First-principles data

compound	space group	theory	r2SCAN superconducting coherence length in the clean limit [nm]	clean-limit London penetration depth (r2SCAN) [nm]	electron–phonon coupling constant times mean square phonon energy in r2SCAN [meV²]	ω<sub>log</sub> (r2SCAN) [meV]
Ca-Zn compound CaZn<sub>5</sub>	P6/mmm, No. 191	r2SCAN	1919	38	99	12.9